DFT results

- monoclinic B1 Rh1 Y1 in C2/c, No. 15: r2SCAN meta-GGA density 6.98 g/cm³, cohesive energy 5.91 eV/atom, states at Fermi level 0.21 per eV per atom